compound  space group  measured  method  formation energy from the elements [eV atom⁻¹]
Rh3Ru  Cmmm  -  BEEF-vdW  0.03
NH4(C2HO4)(C2H2O4)·2H2O  P-1  -  r2SCAN+rVV10  -1.01
AgCN  P6mm  AgCN (trigonal, R3m): formation enthalpy = 146 kJ/mol (298 K)  optB88-vdW  0.41
Ga4NAs2Sb  I-42m  -  PET-OMat-S+D3(BJ) (machine-learned potential)  -0.21